r²SCAN gives the Y3Si5/Si(100) interface, with Er segregated at the interface a specific interfacial energy of 0.59 J/m². r²SCAN gives ZrB2 on α-Ga2O3(11-20) a specific interfacial energy of -1.49 J/m². r²SCAN predicts that the Sc3Si5/InP(100) interface has a specific interfacial energy of 0.13 J/m². r²SCAN predicts that the VSi2/AlSb(110) interface has a specific interfacial energy of 1.35 J/m². r²SCAN predicts that TiAl3 on CdTe(110) has a specific interfacial energy of 0.72 J/m². r²SCAN predicts that the VCoSi/SiGe(110) interface has a specific interfacial energy of 1.36 J/m². r²SCAN predicts that WIr3 on AlGaN2(0001) has a specific interfacial energy of 1.77 J/m². r²SCAN gives GdSi2 on GaN(10-10) a specific interfacial energy of 0.21 J/m². r²SCAN gives the Hf2Pd/AlGaN2(10-10) interface a specific interfacial energy of -0.31 J/m². r²SCAN gives the LaB6/β-Ga2O3(001) interface a specific interfacial energy of -1.33 J/m². r²SCAN predicts that Pd2Si on AlSb(110) has a specific interfacial energy of 0.44 J/m². r²SCAN gives the ZrIr3/AlGaSb2(001) interface a specific interfacial energy of 0.72 J/m².